G₀W₀@r2SCAN predicts that orthorhombic InLaO3 (Pnma) has a computed excess of the least direct gap over the band gap by G0W0, before the exciton of 0.00 eV.